rhombohedral barium tin oxide (R-3)
functional: r2SCAN
volume of the conventional unit cell (hexagonal axes, 30 atoms): 485.1 Å³